Computed values

compound	functional	unit cell volume [Å³]	number of atoms in the cell	volume per atom [Å³]
2H-AgGaO2	SevenNet-l3i5 (machine-learned potential)	100.4	8	12.55